DFT results

Hf2Ge (I4/mcm) | LDA | DOS within ~0.2 eV of E_F 0.400 states/eV per atom
Fe7Mn (No. 225), using the MnNi7 cell parameters | TM | DOS within ~0.2 eV of E_F 1.149 states/eV per atom | spin polarisation near the Fermi level 16.28 % | largest atomic spin magnetic moment 1.129 μ_B
HfPtSe4 (No. 12) | LDA | DOS within ~0.2 eV of E_F 0.132 states/eV per atom
InN2SSc4 (No. 187), using the Sc4InC2S cell parameters | GGA-PBEsol | DOS within ~0.2 eV of E_F 0.482 states/eV per atom
Ag2Ca3Mg(101) surface (No. 123), d_slab = 10.4 Å | GAM | DOS within ~0.2 eV of E_F 0.746 states/eV per atom
Au3Sc2Y (No. 123) | WC | DOS within ~0.2 eV of E_F 0.742 states/eV per atom
vanadium(II) oxide (VO) (No. 189) | TASK (remark: doubtful: the run may have ended in a false, metastable or unconverged electronic or spin state) | DOS within ~0.2 eV of E_F 0.720 states/eV per atom | spin polarisation near the Fermi level 86.24 % | largest atomic spin magnetic moment 1.500 μ_B
C3Si2Sn3 (No. 156) | GGA-PBEsol | DOS within ~0.2 eV of E_F 0.219 states/eV per atom | shear modulus (VRH average) 49.74 GPa | Hill-averaged Young's modulus 130.0 GPa | second-order elastic constant C11 169.7 GPa | second-order elastic constant C12 61.38 GPa | second-order elastic constant C13 81.18 GPa